(010) Hf₃GaN surface (Cmcm) / r2SCAN meta-GGA / E_surf: 2.25 J m-2
TlPdSe (C2/m) / r2SCAN+rVV10 / interband ε2 at 3 eV: 11 / interband ε2 at 5 eV: 6.2
BiSiTe₃ (P3̄1m) / AMSET without the carriers' screening of phonons (r2SCAN's bands fitted to HSE06's, with spin-orbit coupling) / AMSET-calculated electron mobility μe at 600 K: 126 cm²/Vs / peak n-type thermoelectric power factor S²σ at 600 K from AMSET: 4.9 μW/(cm K²) / AMSET thermopower at n = 10¹⁹ cm⁻³ and T = 600 K: -178 μV/K / peak n-type ZT at 600 K with an assumed lattice thermal conductivity: 0.24 / electron drift mobility along the second-best axis at T = 600 K from AMSET: 176 cm²/Vs / Fröhlich scattering rate for electrons in the pristine material at 600 K: 73.2 per ps
V₇Cr (I4/mmm) / r2SCAN+SOC / MAE/V: 0.0035 MJ/m³ / MCA energy: 0.0011 meV per magnetic atom